Calculated properties

Q: What does DFT-r2SCAN give for Pb3Zr6N4 (lead zirconium nitride) (space group P63/mmc, #194)?
A: The unit cell volume (26 atoms) is 452.9 Å³.

Q: What does DFT-PBE give for In3Ga2PAs4 (space group Imm2, #44)?
A: The unit cell volume is 532.1 Å³, the number of formula units Z is 2 and the volume per atom is 26.60 Å³.

Q: What does DFT-PBE give for CoAgSi2 (cobalt silver silicide) (space group Pmn21, #31)?
A: The unit-cell volume (8 atoms) is 121.9 Å³.

Q: What does GFN1-xTB (tight binding) give for InB3N4 (space group P-43m)?
A: The cell volume V is 65.61 Å³ and the number of atoms in the cell is 8.